DFT results

Crystal, Space group, Case, Theory, Result
HfFeIr2Co2AlGa, "Pm, monoclinic", (2+2) SL, DFT (PBEsol), density ρ 12.82 g cm⁻³; average nearest-neighbor distance 2.551 Å; unit-cell parameter a 6.054 Å; cell parameter along the b axis 4.223 Å; lattice parameter c 8.446 Å; angle between the a and c axes of the conventional cell 90.00 deg
Sr3Ag2Sn4, "C2/m, monoclinic", tin-119 Mössbauer spectra, r2SCAN meta-GGA, site-averaged isomer shift δIS (CaSnO3 or SnO2 reference) 1.94 mm/s
C12H15NO, "P21, monoclinic", -, r2SCAN+rVV10, C44 7.1 GPa; C55 6.1 GPa; C66 5.4 GPa; C15 -2.1 GPa; C25 0.8 GPa; C35 1.4 GPa
CsTl4Sb2, "Cmmm, orthorhombic", -, r2SCAN+rVV10, ρλ figure of merit along the worst transport axis 50.7 ×10⁻¹⁶ Ω m²